{"compound": "P4S10", "space_group": "Cc", "method": "r²SCAN+D4", "magnetic moment per formula unit [μB]": 0.00}
{"compound": "Mn3Co4Ga", "space_group": "I4/mmm", "method": "r2SCAN", "magnetic moment per formula unit [μB]": 12.2}
{"compound": "Cs2Rb11Ag2P5", "space_group": "P63/mmc", "method": "r²SCAN+rVV10", "magnetic moment per formula unit [μB]": 0.00}
{"compound": "HfCrCN", "space_group": "No. 156", "method": "PBEsol", "remark": "not the ground state", "magnetic moment per formula unit [μB]": 1.07}
{"compound": "Hg3O(BF4)F3", "space_group": "No. 143", "method": "r²SCAN+rVV10", "magnetic moment per formula unit [μB]": 0.00}
{"compound": "MnBeZn2S4", "space_group": "I-42m", "method": "PBEsol", "remark": "another spin order may be lower", "magnetic moment per formula unit [μB]": 5.00}
{"compound": "Zr6Cu16Al7", "space_group": "Fm-3m", "method": "r2SCAN", "magnetic moment per formula unit [μB]": 0.00}
{"compound": "Rb3K5Nb8N16", "space_group": "No. 7", "method": "r2SCAN", "magnetic moment per formula unit [μB]": 0.00}
{"compound": "Ba3Mo2O9", "space_group": "No. 166", "method": "HSE06", "magnetic moment per formula unit [μB]": 0.00}
{"compound": "Ni2GeSi", "space_group": "No. 11", "method": "PBE", "magnetic moment per formula unit [μB]": 0.00}
{"compound": "Na2ReI6", "space_group": "No. 162", "method": "HSE06", "remark": "not the ground state", "magnetic moment per formula unit [μB]": 3.00}
{"compound": "CaSb4Te7", "space_group": "No. 164", "method": "HSE06+D3", "magnetic moment per formula unit [μB]": 0.00}
{"compound": "Hg27S26Cl", "space_group": "No. 216", "method": "HSEsol", "magnetic moment per formula unit [μB]": 0.00}
{"compound": "Ba2NdTaO6", "space_group": "C2/m", "method": "r2SCAN", "remark": "4f moments left out", "magnetic moment per formula unit [μB]": 0.00}
{"compound": "LiNdTi2O6", "space_group": "No. 146", "method": "r2SCAN", "remark": "4f moments left out", "magnetic moment per formula unit [μB]": 0.00}
{"compound": "Sc4FeCo", "space_group": "No. 123", "method": "LDA", "magnetic moment per formula unit [μB]": 0.29}
{"compound": "Fe2GaCl8", "space_group": "No. 8", "method": "r²SCAN+U+rVV10", "magnetic moment per formula unit [μB]": 9.00}
{"compound": "MnAu2Ag", "space_group": "No. 119", "method": "TASK", "remark": "other calculations of this phase find no net moment", "magnetic moment per formula unit [μB]": 4.59}
{"compound": "CaAl2GeO6", "space_group": "No. 5", "method": "r2SCAN", "magnetic moment per formula unit [μB]": 0.00}
{"compound": "AgGeSiP3", "space_group": "Cm", "method": "r2SCAN", "magnetic moment per formula unit [μB]": 0.00}
{"compound": "GaSbTe2", "space_group": "R3m", "method": "r²SCAN+rVV10", "magnetic moment per formula unit [μB]": 0.00}
{"compound": "Fe6GaGe2", "space_group": "No. 189", "method": "PBEsol", "remark": "another spin order may be lower", "magnetic moment per formula unit [μB]": 12.16}
{"compound": "Li4Mn3GaO8", "space_group": "No. 5", "method": "r2SCAN", "remark": "another spin order may be lower", "magnetic moment per formula unit [μB]": 4.0}
{"compound": "BaScSi", "space_group": "No. 129", "method": "r²SCAN+rVV10", "magnetic moment per formula unit [μB]": 0.8}
{"compound": "orthorhombic BeSiN2", "method": "SCAN", "magnetic moment per formula unit [μB]": 0.00}
{"compound": "FeIr2Co4", "space_group": "No. 38", "method": "r2SCAN", "remark": "another spin order may be lower", "magnetic moment per formula unit [μB]": 11.44}
{"compound": "(NO)(BF3)(B2F7)", "space_group": "No. 1", "method": "r²SCAN+rVV10", "magnetic moment per formula unit [μB]": 0.00}
{"compound": "MoPNSe3", "space_group": "Amm2", "method": "r²SCAN+rVV10", "magnetic moment per formula unit [μB]": 0.00}
{"compound": "BaPbGa4O8", "space_group": "Imm2", "method": "HSE06", "magnetic moment per formula unit [μB]": 0.00}
{"compound": "WO3", "space_group": "No. 38", "method": "LDA", "magnetic moment per formula unit [μB]": 0.00}
{"compound": "anti-ThCr2Si2-type Er2BiO2", "space_group": "No. 139", "method": "HSE06", "remark": "other calculations of this phase find no net moment", "magnetic moment per formula unit [μB]": 5.95}
{"compound": "Na3Fe3Te2O12", "space_group": "Ia-3d", "method": "r²SCAN+rVV10", "remark": "the magnetic order is undecided", "magnetic moment per formula unit [μB]": 0.00}